Task: estimate the HISS result for AlGa2Ni4La (R-3m, #166).
Answer: unit cell volume (hexagonal axes, Z = 3) 358.1 Å³

Task: estimate the DFT-PBEsol result for GaInSbAs (Pm, #6).
Answer: unit cell volume (8 atoms) 227.2 Å³

Q: What does DFT-PBEsol give for Al8P5Bi3 (Amm2, #38)?
A: The unit cell volume (Z = 2) is 772.5 Å³ and the volume per atom is 24.14 Å³.

Task: estimate the r²SCAN-L result for Al2Ni3CuHf2 (P-4m2, #115).
Answer: unit cell volume 112.5 Å³ and number of atoms in the cell 8